Calculated properties

DFT (r2SCAN) predicts that monoclinic LaBiNb2O8 (C2) has a cell volume (24 atoms) of 324.7 Å³ and a volume per atom of 13.53 Å³.

r²SCAN+rVV10 gives tetragonal Ce2PdCuSb4 (P-4m2) a cell volume (Z = 1) of 191.9 Å³.

DFT (r2SCAN) predicts that Y2Cr4Ge3C3 (C2/c) has a cell volume (Z = 4) of 660.0 Å³ and a volume per atom of 13.75 Å³.

SevenNet-l3i5+D3(BJ) (machine-learned potential) predicts that triclinic CsTaOBrCl3 (P1) has a cell volume (7 atoms) of 189.3 Å³.